DFT results

Q: What does DFT-r2SCAN give for Pd2Au3Zn (P-1)?
A: The zinc electric field gradient (Vzz) is -1.73 ×10²¹ V/m², the Zn quadrupolar asymmetry parameter ηQ is 0.44, the magnitude of CQ(Zn) is 5.09 MHz and the highest NQR transition frequency for Zn is 1.47 MHz.

Task: estimate the r²SCAN+rVV10 result for P6/mmm ZrB2(10-11) on F-43m TaRuSb(110).
Answer: shortest nearest-neighbour distance across the interface 2.29 Å and interface dipole -0.224 eV

Task: estimate the DFT-r2SCAN result for GaOs2Ge2 (P-4c2).
Answer: crystallographic density Dx 12.70 g/cm^3, energy relative to competing phases 137 meV/atom, atomization energy per atom 5.35 eV atom⁻¹ and DOS at EF 0.79 per eV per atom

Q: What does r²SCAN with HSE06 band edges give for Cd on Ag's site in Ag2CdGeS4 (Pmn21) (in the growth that favours it most) (remark: further charges may be stable)?
A: The defect formation energy of the +1 charge state for EF at the valence band edge is -0.76 eV, the defect formation energy of the 0 charge state for EF at the valence band edge is 0.97 eV and the defect formation energy of the -1 charge state for EF at the valence band edge is 3.12 eV.

Task: estimate the DFT-r2SCAN result for BiIn15 (P-6m2).
Answer: Fermi-level DOS projected onto In 5s orbitals (per eV per In atom) 0.13, Fermi-level DOS projected onto In 5p orbitals (per eV per In atom) 0.33, Fermi-level DOS projected onto Bi 6s orbitals (per eV per Bi atom) 0.038 and Fermi-level DOS projected onto Bi 6p orbitals (per eV per Bi atom) 0.56

Q: What does r²SCAN+U+rVV10 give for IrFeBr6 (P-31c) (evaluated at temperature T = 600 K)?
A: The phonon thermal conductivity along the a axis is 1.7 W/m·K, the lattice contribution to the b-axis thermal conductivity is 1.7 W/m·K and the c-axis phonon thermal conductivity kph is 0.39 W/m·K.

Task: estimate the r²SCAN+rVV10 result for C12H12CuN2O6S (C2/c).
Answer: magnitude of CQ(Cu) 63.2 MHz, highest NQR transition frequency for Cu 31.6 MHz, sulfur electric field gradient (Vzz) -2.04 ×10²¹ V/m², S quadrupolar asymmetry parameter ηQ 0.83, magnitude of CQ(S) 3.42 MHz and highest NQR transition frequency for S 1.90 MHz

Task: estimate the GLLB-SC result for Ga2TeSe4 (I4/m).
Answer: conduction-band effective mass 0.27 m_0

Task: estimate the DFT-r2SCAN result for Al5Ru6Mo (Immm).
Answer: mean atomic volume 13.5 Å³/atom

Q: What does DFT-HSE06 give for ZrMo2O8 (C2/c)?
A: The computed Eg is 4.40 eV.

Task: estimate the r²SCAN+rVV10 and r²SCAN result for GaSr3Na3As4 (P63mc).
Answer: largest longitudinal component of the piezoelectric stress tensor in any direction 0.44 C/m², maximum d33 over all directions 7.8 pC/N, largest shear piezoelectric strain coefficient 8.8 pC/N, hydrostatic piezoelectric strain coefficient (magnitude) 0.2 pC/N, maximum longitudinal piezoelectric voltage coefficient 53.1 mV m/N and highest electromechanical coupling constant K² (thickness mode) 1.8 %

In the lab, Fe14Y2B (P42/mnm) shows an ordered moment of 2.4 μB (for Fe, 4.2 K, 16k1 site, neutron diffraction).
Q: What does PBE+D3 give for Fe14Y2B (P42/mnm)?
A: The spin moment of yttrium is 0.21 Bohr magnetons, the spin moment of iron is 2.68 Bohr magnetons and the spin moment of boron is 0.15 Bohr magnetons.